Computed values

Crystal & Method & Result \\
\hline
2H-S$_{2}$Sn & rVV10 & unit-cell volume (Z = 1) 70.75 Å³ \\
monoclinic O$_{4}$SiSr$_{2}$ & DFT-r2SCAN & unit-cell volume 391.4 Å³; number of atoms in the cell 28 \\